Simulation summary

At the hybrid DFT (HSE06) level, CsTlGeCl5Br in Imm2 shows a unit cell volume of 561.2 Å³ and a number of atoms in the cell of 18. At the r2SCANh level, Li$_{5}$BiO$_{5}$ in C2/m, #12 shows a unit cell volume (Z = 2) of 228.6 Å³. According to DFT (r2SCAN), K$_{2}$SrBr$_{3}$Cl in P-4, #81 has a unit cell volume (28 atoms) of 872.5 Å³ and a volume per atom of 31.16 Å³. According to RPBE, Ba$_{3}$NiTa$_{2}$O$_{9}$ (barium nickel tantalate) in P-3m1, #164 has a unit cell volume (Z = 1) of 214.0 Å³. According to r2SCAN+rVV10, MnCr$_{2}$SnO$_{6}$ in R3, #146 has a unit cell volume (hexagonal axes) of 317.1 Å³ and a number of atoms in the cell of 30. At the DFT (PBEsol) level, spinel cadmium thioaluminate in Fd-3m, #227 shows a unit cell volume of 1078 Å³ and a number of formula units Z of 8. According to MACE-MPA-0 (machine-learned potential), BaInTeO$_{6}$ in P312, #149 has a unit cell volume of 156.1 Å³, a number of atoms in the cell of 9 and a volume per atom of 17.34 Å³. According to GAM, ScRuNiAl in F-43m, #216 has a unit cell volume of 232.5 Å³, a number of atoms in the cell of 16 and a volume per atom of 14.53 Å³. According to DFT (PBE), TaZrCN in P3m1, #156 has a unit cell volume (Z = 1) of 47.80 Å³. At the DFT (r2SCAN) level, La3InO6 in Cmc21 shows a unit cell volume of 658.4 Å³ and a number of formula units Z of 4. According to DFT (LDA), Cu$_{2}$ScGaO$_{4}$ in P-3m1, #164 has a unit cell volume (8 atoms) of 91.90 Å³. At the DFT (r2SCAN) level, Al12As in R-3m shows a unit cell volume (hexagonal axes, 39 atoms) of 631.0 Å³ and a volume per atom of 16.18 Å³. According to bond-order (force field), Cd2ZnTe3 in Imm2 has a unit cell volume of 380.0 Å³ and a number of atoms in the cell of 12. According to hybrid DFT (HSE06), RhIr$_{3}$ in Fmmm, #69 has a unit cell volume (16 atoms) of 221.4 Å³. At the DFT (r2SCAN) level, SrNdScGeO$_{6}$ in Pc, #7 shows a unit cell volume of 240.2 Å³ and a number of formula units Z of 2. According to DFT (PBEsol), VCuTe$_{2}$ in P2$_{1}$/m, #11 has a unit cell volume of 173.6 Å³ and a number of formula units Z of 2. According to SevenNet-0 (machine-learned potential), Li$_{2}$TaBiO$_{6}$ in R3, #146 has a unit cell volume (hexagonal axes, 30 atoms) of 344.0 Å³ and a volume per atom of 11.47 Å³. According to DFT (r2SCAN), Hf$_{2}$Ni$_{2}$Sn in P4$_{2}$/mnm, #136 has a unit cell volume (Z = 4) of 332.2 Å³. According to DFT (PBEsol), NaAuF$_{4}$ (sodium tetrafluoroaurate) in P4/mbm, #127 has a unit cell volume (12 atoms) of 171.7 Å³. At the DFT (r2SCAN) level, LiGaGeSe$_{4}$ in I-4, #82 shows a unit cell volume of 356.0 Å³, a number of atoms in the cell of 14 and a volume per atom of 25.43 Å³. At the PET-OMat-S (machine-learned potential) level, Ta$_{3}$MoO$_{6}$ in R3, #146 shows a unit cell volume (hexagonal axes, Z = 3) of 349.9 Å³. According to DFT (PBEsol), MgZr$_{3}$ in Fmmm, #69 has a unit cell volume of 346.0 Å³ and a number of atoms in the cell of 16. At the WC level, Y$_{2}$AuAg in Fm-3m, #225 shows a unit cell volume (Z = 4) of 362.3 Å³. At the r2SCAN+rVV10 level, Ga$_{3}$SiCN$_{3}$ in Pmn2$_{1}$, #31 shows a unit cell volume of 176.0 Å³ and a number of formula units Z of 2.